DFT results

When Co1 N1 Na1 in Cmcm is calculated with r²SCAN, the cell volume is 217.1 Å³, the number of atoms in the cell is 12 and the volume per atom is 18.09 Å³.
When Ni1 Ru1 Si4 in R3̄m is calculated with SevenNet-0 (machine-learned potential), the cell volume V (hexagonal axes) is 257.5 Å³ and the number of formula units Z is 3.
We ran r²SCAN on B3 zinc(II) oxide and found that its conventional cell volume (8 atoms) is 95.00 Å³ and its volume per atom is 11.87 Å³.
We ran r²SCAN on Zr13In3 in Amm2 and found that its unit cell volume is 730.6 Å³, its number of atoms in the cell is 32 and its volume per atom is 22.83 Å³.
We ran GGA-PBE on Gd5 Mn2 O12 in C2/m and found that its unit cell volume (Z = 2) is 505.0 Å³ and its volume per atom is 13.29 Å³.
We ran PBE+D3(BJ) on Ga2 Na2 Se3 Te1 in P3m1 and found that its volume of the conventional unit cell is 197.1 Å³ and its number of atoms in the cell is 8.
When ScAlO3 in R32 is calculated with LDA, the unit cell volume (hexagonal axes) is 294.5 Å³, the number of atoms in the cell is 30 and the volume per atom is 9.816 Å³.
When SrTaNO2 in P4mm is calculated with SevenNet-0+D3(BJ) (machine-learned potential), the unit cell volume (Z = 1) is 66.82 Å³ and the volume per atom is 13.36 Å³.
When BaBi in P-6m2 is calculated with LDA, the unit-cell volume is 170.5 Å³, the number of atoms in the cell is 4 and the volume per atom is 42.62 Å³.
When MnAuP in P-62m is calculated with MACE-MPA-0 (machine-learned potential), the unit cell volume (9 atoms) is 146.5 Å³.
When HfTi2CN in Imm2 is calculated with GGA-PBEsol, the cell volume V (Z = 2) is 124.9 Å³ and the volume per atom is 12.49 Å³.
We ran GGA-PBEsol on Al2 Ga1 Sb5 Sc2 in Imm2 and found that its unit cell volume (Z = 2) is 623.4 Å³.
When Ca4 S3 Te1 in C2/m is calculated with r2SCAN+rVV10, the unit cell volume (16 atoms) is 400.0 Å³ and the volume per atom is 25.00 Å³.
We ran GGA-PBE on C2 Ge1 Pb3 in I4̄m2 and found that its volume of the conventional unit cell is 284.9 Å³ and its number of atoms in the cell is 12.
When Al2 As4 Cs2 Hf1 in P4₂/mcm is calculated with r2SCAN+rVV10, the cell volume (Z = 2) is 535.0 Å³.
We ran r2SCAN+rVV10 on Cl6 Pb1 Th1 in R3̄ and found that its conventional cell volume (hexagonal axes) is 740.9 Å³ and its number of atoms in the cell is 24.